Calculated properties

* orthorhombic SrIn₂Se₄ in Fddd, antisite Sr on the In sublattice, 32h site at (0.09, 0.0, 0.95): r2SCAN+rVV10 with HSE06 band edges (remark: further charges may be stable) acceptor level (0/-1) above Ev 0.82 eV, acceptor level (0/-1) below Ec 1.73 eV
* α-MgSO₄, interstitial O: HSE06 donor level (+1/0) above Ev 1.21 eV, donor level (+1/0) below Ec 6.57 eV, transition level (0/-2) above Ev 4.34 eV, transition level (0/-2) below Ec 3.45 eV
* triclinic Y₂MoO₃(SeO₃)₃ in P-1, missing O atom, 2i site at (0.04, 0.19, 0.39): DD-RSH-CAM (remark: further charges may be stable) double donor level (+2/+1) above Ev 2.64 eV, double donor level (+2/+1) below Ec 2.74 eV, donor level (+1/0) above Ev 2.97 eV, donor level (+1/0) below Ec 2.40 eV
* OsTe2 in Pnnm, F on Te's site: r2SCAN with HSE06 band edges (remark: further charges may be stable) donor level (+1/0) above Ev 0.37 eV, donor level (+1/0) below Ec 0.75 eV, acceptor level (0/-1) above Ev 0.57 eV, acceptor level (0/-1) below Ec 0.56 eV
* tetragonal AgMg₂GaS₄ in I-42m, substitutional Sr impurity at the Ag site: r2SCAN with HSE06 band edges donor level (+1/0) above Ev 3.20 eV, donor level (+1/0) below Ec 0.06 eV
* quartz (SiO₂) in P3₂21, complex formed by a substitutional S impurity at the O site and Na in an interstitial position: PBE0 (remark: S_O–Na_i(+3) may not be converged; the host may rearrange around S_O–Na_i(+3)) transition level (+3/0) above Ev 2.65 eV
* α-quartz GeO₂ in P3₁21, complex formed by a substitutional N impurity at the O site and a substitutional Si impurity at the Ge site: HSE06 donor level (+1/0) above Ev 1.58 eV, donor level (+1/0) below Ec 3.88 eV, acceptor level (0/-1) above Ev 3.63 eV, acceptor level (0/-1) below Ec 1.83 eV
* rhombohedral Te in R-3, substitutional As: HSE06 acceptor level (0/-1) above Ev 0.00 eV, acceptor level (0/-1) below Ec 0.89 eV
* tetragonal Cd₃BeTe₄ in I-42m, H in an interstitial position: DD-RSH-CAM transition level (+1/-1) above Ev 1.10 eV, transition level (+1/-1) below Ec 1.32 eV
* 4H-SiC in P63mc, Sc on Si's site next to a vacancy of Si: HSE06 (remark: Sc_Si–v_Si(-2) can rearrange into a lower defect; Sc_Si–v_Si(-3) can rearrange into a lower defect; Sc_Si–v_Si can rearrange into a lower defect) triple acceptor level (-2/-3) above Ev 2.61 eV, triple acceptor level (-2/-3) below Ec 0.53 eV
* sulvanite-type Cu₃TaS₄, interstitial Cu: r2SCAN with HSE06 band edges (remark: further charges may be stable) donor level (+1/0) above Ev 2.13 eV, donor level (+1/0) below Ec 0.79 eV
* tetragonal BaAu₂O₄ in I4₁/a, substitutional F impurity at the O site: r2SCAN with HSE06 band edges (remark: further charges may be stable) donor level (+1/0) above Ev 1.76 eV, donor level (+1/0) below Ec 1.34 eV, acceptor level (0/-1) above Ev 2.51 eV, acceptor level (0/-1) below Ec 0.59 eV